According to r2SCAN, Mn₂P₂Y in I4/mmm (remark: doubtful: it relaxed to a cell whose proportions differ from the given one's by over 8%) has a unit cell volume of 148.4 Å³, a number of formula units Z of 2 and a volume per atom of 14.84 Å³.
At the r2SCAN+D3(BJ)-ATM level, AlGaS₆Zn₃ in R3m shows a conventional cell volume (hexagonal axes) of 632.8 Å³, a number of formula units Z of 3 and a volume per atom of 19.18 Å³.
According to optB86b-vdW, PSZr in P4/nmm has a cell volume of 101.1 Å³ and a number of atoms in the cell of 6.
At the r2SCAN+U level, Mn12O5F19 in P1 shows a unit-cell volume of 434.5 Å³ and a number of formula units Z of 1.
At the r2SCAN level, BaGa₂Se₂Te₂ in Cccm shows a volume of the conventional unit cell of 925.8 Å³ and a number of formula units Z of 4.
At the PBEsol level, AuB₈Fe in C2/m (remark: doubtful) shows a conventional cell volume (20 atoms) of 164.3 Å³.
At the PBEsol level, Ba2LaRuO6 in R-3 (remark: not the ground state) shows a unit cell volume (hexagonal axes) of 459.5 Å³ and a number of atoms in the cell of 30.
At the GFN1-xTB (tight binding) level, Ga2AlAs3 in P3m1 shows a volume of the conventional unit cell of 139.3 Å³ and a number of formula units Z of 1.
According to HSE06, CuGaGeS₄ in I-4 has a unit cell volume of 285.3 Å³ and a number of atoms in the cell of 14.
At the r2SCAN level, AlBa₂Zn in Imm2 shows a unit cell volume of 261.3 Å³ and a number of atoms in the cell of 8.
At the r2SCAN+D4 level, La2O2(SO4) in C2/c shows a unit-cell volume of 491.0 Å³, a number of atoms in the cell of 36 and a volume per atom of 13.64 Å³.
At the r2SCAN level, CoIr₄ in I4/m shows a cell volume V (10 atoms) of 137.3 Å³.
At the PW91 level, Sr3In in Fm-3m shows a unit cell volume (Z = 4) of 630.7 Å³.
At the r2SCAN level, Br₆CeCs₂ in P-3m1 shows a cell volume V (Z = 1) of 345.0 Å³.
According to r2SCAN, K4Pd2S3O3 in Cm has a cell volume V of 464.8 Å³, a number of atoms in the cell of 24 and a volume per atom of 19.37 Å³.
At the SevenNet-0 (machine-learned potential) level, BeO₂Rb₂ in Ibam shows a unit cell volume of 354.2 Å³, a number of formula units Z of 4 and a volume per atom of 17.71 Å³.
At the r2SCAN+rVV10 level, IrSeBr in P3m1 shows a unit-cell volume of 67.77 Å³ and a number of atoms in the cell of 3.
According to rev-vdW-DF2, AlAs₃Ga₃N in Pmm2 has a unit cell volume of 159.1 Å³ and a number of formula units Z of 1.
At the rev-vdW-DF2 level, InPbTe in R-3m shows a cell volume V (hexagonal axes, Z = 6) of 689.8 Å³.
At the r2SCAN+U level, Ba₈Cu₁₂Gd₄O₂₇ in C2/m shows a unit cell volume of 1415 Å³, a number of atoms in the cell of 102 and a volume per atom of 13.87 Å³.
At the HSEsol level, CaZrSi2O7 in C2 shows a cell volume V (22 atoms) of 268.0 Å³ and a volume per atom of 12.18 Å³.
At the PBE+D3(BJ) level, Se₃W in P6/mmm shows a conventional cell volume (Z = 3) of 383.9 Å³.
According to PBEsol, AuCa₂CuO₄ in P4/mmm has a cell volume (Z = 1) of 110.1 Å³ and a volume per atom of 13.76 Å³.
According to PBE+D3(BJ), AgAsO₂ in P4mm has a volume of the conventional unit cell of 52.31 Å³, a number of atoms in the cell of 4 and a volume per atom of 13.08 Å³.
According to PBEsol, Cu₂GeS₂SeTeZn in P1 has a conventional cell volume (8 atoms) of 166.9 Å³ and a volume per atom of 20.86 Å³.
At the r2SCAN+rVV10 level, (H3O)4HfOsF12 in P-1 shows a conventional cell volume of 294.0 Å³ and a number of formula units Z of 1.
According to HSE06, O₂RbSc in R-3m has a conventional cell volume (hexagonal axes) of 175.7 Å³ and a number of formula units Z of 3.
At the MACE-MPA-0 (machine-learned potential) level, BaO₂SeZr in P4/mmm shows a volume of the conventional unit cell (Z = 1) of 101.5 Å³.
At the optB88-vdW level, kesterite Ag₂Se₄SiZn shows a unit cell volume of 401.0 Å³, a number of formula units Z of 2 and a volume per atom of 25.06 Å³.
According to PET-OMAD-S (machine-learned potential), Zr2OsCu in P4/mmm has a cell volume V of 68.23 Å³, a number of formula units Z of 1 and a volume per atom of 17.06 Å³.
According to PBEsol, CW in P6₃mc has a cell volume V of 99.35 Å³ and a number of formula units Z of 4.
According to EAM (force field), PdNiAu6 in I4/mmm has a unit-cell volume of 256.2 Å³, a number of atoms in the cell of 16 and a volume per atom of 16.01 Å³.